First-principles data

At the r2SCAN+rVV10 level, C8H8CuN10O4 in P21/c shows a nearest neighbours (N–H) of 1.02 Å, a nearest neighbours (C–H) of 1.08 Å, a nearest neighbours (C–N) of 1.16 Å, a nearest neighbours (O–N) of 1.23 Å and a nearest neighbours (Cu–N) of 1.97 Å.
According to PBEsol+SOC, FeOsRhGe in F-43m has a net moment of 0.99 μB/atom.
According to PET-OMat-S (machine-learned potential), Co3Ag2Ru3 in P3m1 (remark: not the ground state) has a shear modulus (Hill average) of 71.48 GPa, a Young's modulus (Hill average) of 188.9 GPa, an elastic constant C11 of 333.2 GPa, an elastic constant C12 of 143.0 GPa, an elastic constant C13 of 93.38 GPa and an elastic constant C33 of 275.6 GPa.
According to r2SCAN+rVV10, a cubic SrZrO3(110)/cubic GaAs(110) junction has a work of separation of 1.36 J/m², a shortest distance across of 1.89 Å and an interface dipole of -0.981 eV.
At the HSE06 level, a Cr-for-Al substitution in ordered AlSb0.125As0.875 in F-43m (site 16e at 0.13 0.13 0.13) shows a transition level above valence band (+1/0) of 0.20 eV, a transition level below conduction band (+1/0) of 1.49 eV, a transition level above valence band (0/-1) of 1.02 eV and a transition level below conduction band (0/-1) of 0.67 eV.
At the SevenNet-0 (machine-learned potential) level, Lu2CuN3 in Immm shows a lowest optical phonon at the zone centre (negative if imaginary) of 101.3 cm⁻¹.
According to r2SCAN, Y2Rh12Sb7 in P-3 has a field gradient Vzz (Y) of -0.84 ×10²¹ V/m² and a field gradient's asymmetry (Y) of 0.00.
At the r2SCAN level, Ba2CuGeSi2 in Fmmm (remark: metallic, and in good metals electrons carry most of the heat) shows an electronic thermal conductivity by Wiedemann Franz at 300 K (PBEsol) of 5.1 W/(m K), a bulk over shear modulus of 1.33, a longitudinal sound speed of 4.74 km/s, a transverse sound speed of 2.91 km/s, a mean sound speed of 3.21 km/s, a Debye temperature of 323 K and a minimum lattice thermal conductivity of 0.67 W/(m K).
According to PBEsol+DMFT, Mn2Pd3Ni in C2/m has a largest lasting moment of a d shell in the paramagnet of 3.936 μB and a largest instantaneous moment of a d shell of 4.028 μB.
According to r2SCAN with spin–orbit coupling, Tl2InVCl6 in P-1 has a magnetic anisotropy constant of 0.0030 MJ/m³ and a magnetic anisotropy energy of 0.0051 meV per magnetic atom.
At the r2SCAN level, Ni2In-type MnCoSi in P63/mmc shows a reflectance (450 nm) of 47 %, a reflectance (550 nm) of 56 %, a reflectance (633 nm) of 57 % and a reflectance (650 nm) of 58 %.
According to PET-OMat-S (machine-learned potential), YCu3P2 in P-3m1 has a lowest optical phonon at the zone centre (negative if imaginary) of 95.05 cm⁻¹.
At the MACE-MPA-0 (machine-learned potential) level, Cu2NiSiO4 in P2/m (+1.6% uniaxial strain along [001], other dimensions held) shows an energy relative to the unstrained cell of 3.373 meV/atom and a uniaxial stress, positive in tension of 6.322 GPa.
At the r2SCAN+rVV10 level, Sc2O3(110) with a CoAl(110) overlayer (remark: this method failed a lab check: a work of adhesion's change between two substrates) shows a work of separation of 1.23 J/m², a work of adhesion (at most twice the metal's surface energy) of 1.23 J/m² and a contact angle of 123 degrees.
At the PBEsol+DMFT level, Ba3SrFe2Se9 in P3m1 (at 3 GPa) (remark: not the ground state) shows a largest lasting moment of a d shell in the paramagnet of 2.675 μB and a largest instantaneous moment of a d shell of 2.889 μB.
At the r2SCAN level, L10-ordered MnGa shows a bulk modulus of 101 GPa.
At the r2SCAN level, Y2IrGa3 in Cm shows a resistivity times mean free path along worst axis of 20.6 ×10⁻¹⁶ Ω m².
At the PBEsol+D3 level, SrAsH in R3m shows a volume of 20.9 Å³/atom.
At the r2SCAN and HSE06 level, In6IrO12 in R-3 shows a highest polar longitudinal frequency of 695 cm-1.
At the r2SCAN level, RbVO2(HPO4) in Pbca shows an energy above hull of 0.0 meV/atom, a cohesive energy of 5.12 eV/atom and a density of 3.16 g/cm³.
According to r2SCAN+rVV10, C5H4O3 in P2_1/c has a bulk modulus of 15 GPa.
At the r2SCAN with HSE06 band edges level, Se on the Zn site in ordered ZnSe0.25S0.75 in P-43m (in the growth that favours it most) shows a formation energy with Fermi level at valence band top (charge +2) of 1.06 eV, a formation energy with Fermi level at valence band top (charge +1) of 1.40 eV, a formation energy with Fermi level at valence band top (charge 0) of 2.18 eV, a formation energy with Fermi level at valence band top (charge -1) of 4.28 eV and a formation energy with Fermi level at valence band top (charge -2) of 6.49 eV.
At the r2SCAN level, Cu7Zn2 in P-62m shows a shear modulus of 43.2 GPa, a Young's modulus of 118 GPa, a Poisson ratio of 0.37, a density of 8.90 g/cm³, a hydrostatic bulk modulus of 147 GPa and a universal anisotropy index of 1.6.
At the r2SCAN level, TlHCO2 in Pnna shows an elastic constant (C44) of 15.7 GPa, an elastic constant (C55) of 3.6 GPa and an elastic constant (C66) of 5.8 GPa.